Simulation summary

Calculations on W2VTi (space group F-43m) with DFT (r2SCAN) yield a reflectance at 450 nm of 51 %, a reflectance at 550 nm of 53 %, a reflectance at 633 nm of 53 % and a reflectance at 650 nm of 53 %. With r2SCAN with HSE06 band edges, we obtain for a Nd_Zn center in chalcopyrite zinc silicon arsenide (space group I-42d) a number of unpaired electrons outside 4f shells in charge state +1 of 0.00, a number of unpaired electrons outside 4f shells in charge state 0 of 1 and a number of unpaired electrons outside 4f shells in charge state -1 of 0.00. With r2SCAN shifted to the HSE06 gap, we obtain for Na6O5AsCl (space group F-43m) an energy at which direct absorption first reaches 10 per micrometre of 6.12 eV, a 589 nm absorption coefficient due to k-conserving transitions of 0.00 per μm and an ideal PCE at 0.5 μm absorber thickness (direct transitions only) of 0.5 %. Calculations on Sn2Mg5Si2 (space group Cmce) with DFT (r2SCAN) yield a volume per atom of 21 A^3/atom. With DFT (r2SCAN), we obtain for potassium diffusing interstitially in InGaZnO4 (IGZO) (space group P2/m) (ordered crystalline, +1 charge state) (remark: r2SCAN's barrier changed by -0.36 eV from the smaller supercell to the larger, so it may not be converged in the cell's size; In r2SCAN a form with the displaced host atom further from the guest, or the host further rearranged, lies up to 0.2 eV below the lowest compact form) an energy barrier for migration along [0 1 0] of 1.03 eV, an E_m in the (0 0 1) plane (upper bound) of 1.57 eV and a three-dimensional diffusion barrier (upper limit) of 2.23 eV. Calculations on a N_O center in ordered Hf0.5Zr0.5O2 (space group Cmmm) (site 4g at 0.3 0 0) with r2SCAN with HSE06 band edges yield a ZPL of the conduction-band-to-defect transition (initial charge state 0) of 3.51 eV, a mean phonon energy ħω for electron capture at q = 0 of 55 meV and a luminescence peak if a centre of charge 0 captures an electron radiatively of 2.38 eV. Calculations on O vacancy in Sr2ScSbO6 (space group P21/c) (site 4e at 0.31 0.23 0.03) with r2SCAN with HSE06 band edges (remark: further charges may be stable) yield a (+2/+1) CTL above the VBM of 2.59 eV, a (+2/+1) CTL below the CBM of 3.11 eV, a (+1/0) CTL above the VBM of 2.63 eV and a (+1/0) CTL below the CBM of 3.08 eV. Calculations on PdMn3As (space group P-4m2) with DFT (PBEsol) yield a density of states within about 0.4 eV of the Fermi energy of 0.706 states/eV per atom, a frequency of the highest optical mode at Γ in the computed cell of 307.7 cm^-1 and a largest atomic spin magnetic moment of 3.365 Bohr magnetons. With r2SCAN+U+rVV10, we obtain for NiSnF4 (space group C2) an exfoliation energy per unit area of 33.9 meV Å⁻², an energy cost per atom of exfoliating a layer of 75 meV per atom and an exfoliation energy E_exf with the layer frozen at its bulk geometry of 51.7 meV Å⁻². With DFT (r2SCAN), we obtain for ZnIr2Sr2 (space group Immm) a G of 34 GPa and an elastic modulus of 89 GPa. Calculations on MnNaKH6 (space group F-43m) with TASK (remark: doubtful) yield a hole effective mass (harmonic mean over directions) of 1.970 m_e. With r2SCAN+rVV10, we obtain for AgCeCsS3 (space group Cmcm) a main component V_zz of the EFG tensor at Cs of 6.77 ×10²¹ V/m², a Cs-site field-gradient asymmetry parameter of 0.14, a Cs quadrupolar coupling magnitude of 0.562 MHz, a highest ν_NQR(Cs) of 0.120 MHz, a main component V_zz of the EFG tensor at Ag of -3.62 ×10²¹ V/m² and an Ag-site field-gradient asymmetry parameter of 0.56. With r2SCAN+rVV10, we obtain for SnInSe (space group P-3m1) an interband contribution to ε_2 at 0.5 eV of 0.68, an interband contribution to ε_2 at 0.75 eV of 1.1, an interband contribution to ε_2 at 1 eV of 1.8, an interband contribution to ε_2 at 1.25 eV of 1.9, an interband contribution to ε_2 at 1.5 eV of 1.8 and an interband contribution to ε_2 at 2 eV of 3.3. With DFT (LDA), we obtain for CoIrMoW (space group Pmmm) (+2.4% biaxial strain in the (001) plane, other dimensions held) a density of states within about 0.2 eV of the Fermi energy of 0.593 states/eV per atom and an average v_F of 5.476 10⁵ m/s. With DFT (r2SCAN), we obtain for Ir5RuV2 (space group Amm2) an unscreened Drude plasma energy of 4.53 eV, a minimum Drude plasma frequency over polarization directions of 4.37 eV, a percentage of solar radiation absorbed by an opaque slab of 35 %, a visible light transmission (VLT) through a 10 nm film of 7 %, a width of the hyperbolic region of 0.00 eV and an average interband ε₂ between 800 and 2500 nm of 46. Calculations on SnCu2La2 (space group Cmmm) with HISS yield a volume per atom of 25 A^3/atom. Calculations on Zn2Pd9Mg (space group P4/mmm) with DFT (r2SCAN) yield a reflectance at 450 nm of 61 %, a reflectance at 550 nm of 61 %, a reflectance at 633 nm of 61 % and a reflectance at 650 nm of 62 %. Calculations on MoZnF6 (space group P-31c) with r2SCAN+U yield a main component V_zz of the EFG tensor at Zn of -1.29 ×10²¹ V/m², a Zn-site field-gradient asymmetry parameter of 0.00, a Zn quadrupolar coupling magnitude of 3.80 MHz, a highest ν_NQR(Zn) of 1.14 MHz, a main component V_zz of the EFG tensor at Mo of 16.9 ×10²¹ V/m² and a Mo-site field-gradient asymmetry parameter of 0.00. Calculations on an As_Te center in trigonal tellurium (space group P3_121) (in the growth that favours it most) with r2SCAN+rVV10 with HSE06 band edges yield a midgap formation energy of 0.26 eV. With DFT (r2SCAN), we obtain for Zn3Au5 (space group Cmmm) a G of 25.8 GPa, an elastic modulus of 72.9 GPa, a Poisson's coefficient ν of 0.41, a density ρ of 15.1 g/cm³, a modulus of hydrostatic compression of 137 GPa and an A_U of 1.5. With DFT (r2SCAN), we obtain for Ga5Pd2Ca (space group Immm) an intraband plasma frequency of 5.30 eV, a root mean square (RMS) electron velocity on the Fermi surface of 8.76 ×10⁵ m/s, a figure of merit ρ_0λ of 16.1 ×10⁻¹⁶ Ω m², a min. plasma freq. of 4.66 eV, a ħω_p (max) of 5.78 eV and a product of resistivity and electron mean free path along the most favourable axis of 14.0 ×10⁻¹⁶ Ω m². With DFT (r2SCAN), we obtain for Hf2Zn3In (space group Fmmm) a DOS at E_F with SOC of 0.41 per eV per atom. Calculations on SnPt7Sb2 (space group I4/mmm) with PET-OMat-S (machine-learned potential) yield a volume per atom of 19 A^3/atom. With r2SCAN+rVV10 shifted to the HSE06 gap, we obtain for Rh2S2BrCl (space group Cm) a n_∞ of 2.92, an optical permittivity ε_opt of 8.51, a real part of the complex refractive index at 589 nm of 3.41, a static electronic birefringence of 0.542, a birefringence at 589 nm of 0.669 and an energy at which direct absorption first reaches 1 per micrometre of 2.20 eV.